Computed values

CdHg3S4 (P-43m) by PET-MAD-S 1.6 (machine-learned potential) -> lowest optical-branch frequency at the BZ center (negative for an imaginary mode) 12.88 cm⁻¹
YPt3P (P4mm) by HSEsol -> lowest optical-branch frequency at the BZ center (negative for an imaginary mode) 80.63 cm⁻¹